In3AlN2As2 in C2 by SevenNet-0 (machine-learned potential) => softest optical mode frequency at q = 0 (negative if unstable) 47.52 cm^-1